Computed values

When a neutral Zn vacancy defect in ZnRh<sub>4</sub>Ge<sub>2</sub> (P4/mmm) (vs. pure elements, 28 atoms/cell) is calculated with PBEsol, the ΔE<sub>f</sub> is 1.40 eV.
We ran MACE-MPA-0+D3(BJ) (machine-learned potential) on a neutral Hf vacancy in HfGeO4 (P21212) (24-atom cell, from the pure elements) and found that its ΔE<sub>f</sub> is 16.17 eV.
We ran r²SCAN on a neutral B vacancy in MAB phase Mn2AlB2 (Cmmm) (B-rich) and found that its ΔE<sub>f</sub> is 1.83 eV.
When a neutral C interstitial in Au3In (Pm-3m) (32-atom cell, Au-rich) is calculated with r²SCAN (remark: doubtful), the ΔE<sub>f</sub> is 3.74 eV.